Computed values

| Formula | Symmetry | System | Functional | Result |
|---|---|---|---|---|
| Bi2PrZn3 | P-3m1 | (0001) biaxial strain, ε = +1.2% | r2SCAN meta-GGA | D(E) averaged from about 0.2 eV below to about 0.2 eV above EF 0.841 states/eV per atom; spin polarisation of the electronic states near the Fermi level 67.08 %; largest single-site spin moment (m_max) 2.128 μB |
| CuNb6AsP | P-6 | - | optB88-vdW | D(E) averaged from about 0.2 eV below to about 0.2 eV above EF 0.897 states/eV per atom |
| VHf3CN2 | I4mm | - | r2SCAN+rVV10 | D(E) averaged from about 0.2 eV below to about 0.2 eV above EF 0.471 states/eV per atom |
| CrV2P6 | P6/mmm | - | DFT-LDA | D(E) averaged from about 0.2 eV below to about 0.2 eV above EF 1.008 states/eV per atom |